With DFT-r2SCAN, we obtain for CrNi$_{6}$Pd [P4/mmm, tetragonal] a d$_{NN}$(Cr–Ni) of 2.49 Å, a shortest Ni–Ni bond length of 2.49 Å and a d$_{NN}$(Ni–Pd) of 2.52 Å.